Computed values

At the DFT-r2SCAN level, orthorhombic RbTiNbO5 (rubidium titanium niobium oxide) [Pnma] shows a mean Bader basin volume (Rb) of 25.5 Å³, a mean Bader basin volume (Ti) of 7.1 Å³, a mean Bader basin volume (Nb) of 9.4 Å³ and a mean Bader basin volume (O) of 15.0 Å³.

According to DFT-r2SCAN, monoclinic LaAg3Sn2 intermetallic [C2/m] has a colour CIELAB (L*) of 79, a colour CIELAB (a*) of 0.00, a colour CIELAB (b*) of 1 and a colour CIELAB (C*) of 1.

According to DFT-r2SCAN, orthorhombic HfPd3In2 intermetallic [Cmmm] has a plasma frequency of 3.68 eV, a rms Fermi velocity of 5.44 ×10⁵ m/s, a resistivity times mean free path of 21.1 ×10⁻¹⁶ Ω m², a lowest plasma frequency of 2.61 eV, a highest plasma frequency of 4.16 eV and a resistivity times mean free path along best axis of 17.2 ×10⁻¹⁶ Ω m².

According to DFT-r2SCAN, RaThN2 [P63/mmc] has a field gradient Vzz (N) of 1.35 ×10²¹ V/m², a field gradient's asymmetry (N) of 0.00, a quadrupole coupling size (N) of 0.670 MHz and a highest NQR line (N) of 0.502 MHz.

At the r2SCANh level, monoclinic Pt15TcS16 (platinum technetium sulfide) [C2/m] shows an energy of formation of -0.52 eV/atom.

According to HSEsol, orthorhombic CaPtGe (calcium platinum germanide) [Imm2] (under an applied pressure of 4.5 GPa) has a density of states within about 0.2 eV of the Fermi level of 0.291 states/eV per atom.

According to r2SCAN+rVV10 shifted to the HSE06 gap, orthorhombic NaSr2BiS4 (sodium strontium bismuth sulfide) [Imma] has a refractive index at long wavelengths of 2.49, an electronic permittivity of 6.22, a refractive index at 589 nm of 2.70, a birefringence at long wavelengths of 0.104, a birefringence at 589 nm of 0.147 and an onset of direct absorption at 1 per μm of 2.80 eV.

According to DFT-r2SCAN, monoclinic V4Fe intermetallic [C2/m] has a nearest neighbours (V–V) of 2.48 Å and a nearest neighbours (V–Fe) of 2.52 Å.

According to DFT-r2SCAN, monoclinic ordered WGe0.5Si1.5 [Cm] has a density of states within about 0.2 eV of the Fermi level of 0.080 states/eV per atom, a Drude plasma energy (mean over directions) of 2.682 eV and a resistivity times mean free path, ρλ (mean over directions) of 51.36 10⁻¹⁶ Ω m².

At the r2SCAN+rVV10 with HSE06 band edges level, an O-for-Sb substitution (O_Sb) in cubic ordered Ga0.875Al0.125Sb [F-43m] (Wyckoff 16e, x = 0.37, y = 0.37, z = 0.37) (remark: further charges may be stable) shows an emission width at 300 K (electron capture at charge +1) of 0.25 eV.

According to r2SCAN+rVV10, orthorhombic Ir2OS3 [Pnma] has a theoretical least direct gap of 0.92 eV.

At the DFT-r2SCAN level, orthorhombic Sc3TiP4 (scandium titanium phosphide) [Cmmm] shows a permittivity at 633 nm (ε1) of 8.5 and a permittivity at 633 nm (ε2) of 13.